We ran PET-OMat-S (machine-learned potential) on Ru$_3$NiGa$_2$ (space group P$\bar{3}$m1, #164) and found that its cell volume V is 80.40 Å³, its number of formula units Z is 1 and its volume per atom is 13.40 Å³. When rock salt LaSb (space group Fm$\bar{3}$m, #225) is calculated with PET-OMAD-S (machine-learned potential), the unit cell volume (8 atoms) is 273.1 Å³.